trigonal PS2Y3 (space group P-3m1) | PET-OMat-S (machine-learned potential) | unit cell volume (6 atoms): 130.1 Å³ | volume per atom: 21.69 Å³
trigonal Hf2S3Se (space group P-3m1) | r2SCAN+rVV10 | unit cell volume (12 atoms): 277.9 Å³
tetragonal Ag2GeMgS4 (space group I-4) | r2SCAN+rVV10 | unit cell volume: 352.8 Å³ | number of formula units Z: 2
roquesite (copper indium sulfide) | AM05 | volume of the unit cell: 338.8 Å³ | number of atoms in the cell: 16
cubic FHY (space group F-43m) | SevenNet-0 (machine-learned potential) | unit-cell volume (Z = 4): 167.2 Å³
Tl4Nb2S11 (space group P-1) | optB88-vdW | conventional cell volume: 889.1 Å³ | number of atoms in the cell: 34
tetragonal Ga2NbV2 (space group P4/mbm) | HSEsol | cell volume V (Z = 2): 144.1 Å³ | volume per atom: 14.41 Å³
monoclinic O6PbVW (space group C2) | r2SCAN+U | conventional cell volume: 245.7 Å³ | number of formula units Z: 2
orthorhombic BNi5Si2Ti (space group Amm2) | MACE-MPA-0 (machine-learned potential) | cell volume (Z = 2): 196.5 Å³
Hf3Co4Cu2Al3 (space group P3m1) | r2SCAN meta-GGA | volume of the unit cell: 169.3 Å³ | number of formula units Z: 1 | volume per atom: 14.11 Å³
monoclinic BrEu2O2 (space group C2/m) | r2SCAN meta-GGA | unit-cell volume (Z = 4): 415.0 Å³ | volume per atom: 20.75 Å³
orthorhombic Au8HfZr3 (space group Immm) | PET-OMAD-S (machine-learned potential) | volume of the conventional unit cell: 435.3 Å³ | number of formula units Z: 2
monoclinic CoIr2Mn6 (space group C2/m) | r2SCAN meta-GGA | conventional cell volume (Z = 2): 242.6 Å³
trigonal Co8NbTiW2 (space group P3m1) | MACE-MPA-0 (machine-learned potential) | volume of the unit cell (12 atoms): 148.7 Å³
LiMgPtSn (space group F-43m) | DFT (PBEsol) | unit cell volume: 264.1 Å³ | number of formula units Z: 4
orthorhombic B6Fe5 (space group Cmmm) | r2SCAN meta-GGA | unit cell volume: 173.1 Å³ | number of formula units Z: 2
rhombohedral Ag4As2Ba (space group R-3m) | DFT (PBEsol) | unit-cell volume (hexagonal axes): 446.5 Å³ | number of atoms in the cell: 21
Ge2Ga2Te5 (space group R3m) | DFT-LDA | unit cell volume (hexagonal axes): 697.0 Å³ | number of atoms in the cell: 27 | volume per atom: 25.81 Å³
orthorhombic NiSbTh (space group Pnma) | r2SCAN meta-GGA | conventional cell volume: 275.0 Å³ | number of formula units Z: 4 | volume per atom: 22.92 Å³
rhombohedral HfN2Zn (space group R-3m) | DFT (PBEsol) | conventional cell volume (hexagonal axes, Z = 3): 162.6 Å³
orthorhombic iron disulphide | r2SCAN meta-GGA | unit cell volume: 80.82 Å³ | number of formula units Z: 2 | volume per atom: 13.47 Å³
tetragonal Cu2TiZn3 (space group P4/mmm) | r2SCAN meta-GGA | unit cell volume: 80.46 Å³ | number of formula units Z: 1 | volume per atom: 13.41 Å³
orthorhombic Be2F6Zn (space group C222) | DFT (PBEsol) | unit cell volume (Z = 2): 270.8 Å³
trigonal Na3InCl6 (space group P-31c) | SevenNet-l3i5 (machine-learned potential) | unit cell volume (20 atoms): 534.6 Å³
tetragonal BiPd6Zr (space group P4/mmm) | DFT (PBEsol) | unit cell volume: 129.8 Å³ | number of atoms in the cell: 8
monoclinic N4Y3Zr2 (space group C2/m) | r2SCAN meta-GGA | volume of the unit cell (Z = 2): 273.6 Å³ | volume per atom: 15.20 Å³
rhombohedral Br4H4OS3Zr4 (space group R3m) | SevenNet-l3i5+D3(BJ) (machine-learned potential) | cell volume (hexagonal axes, 48 atoms): 869.0 Å³ | volume per atom: 18.10 Å³
tetragonal Cu2IrNi (space group P4mm) | DFT (PBEsol) | cell volume V: 47.68 Å³ | number of atoms in the cell: 4
inverse perovskite InNSc3 | AM05+U | cell volume V: 86.49 Å³ | number of formula units Z: 1
Ra2Cu2PuSe5 (space group C2/m) | r2SCAN+rVV10 | unit cell volume (Z = 2): 537.2 Å³ | volume per atom: 26.86 Å³
ZrTiNbN3 (space group Imm2) | PET-OMAD-S (machine-learned potential) | unit-cell volume (Z = 2): 126.8 Å³ | volume per atom: 10.56 Å³
tetragonal GaInTe2 (space group P4/mmm) | DFT (PBEsol) | volume of the conventional unit cell: 108.1 Å³ | number of formula units Z: 1